Computed values

SrRh2Zn (R-3m); r²SCAN; worst-axis ρ<sub>0λ</sub>: 178 ×10⁻¹⁶ Ω m²
BaMg<sub>2</sub>Ag (Cmcm); r²SCAN; worst-axis ρ<sub>0λ</sub>: 41.3 ×10⁻¹⁶ Ω m²